- Fe$_{2}$Pd$_{3}$ in #63: r²SCAN saturation magnetization 1.24 T, DOS spin polarization at E$_{F}$ -49 %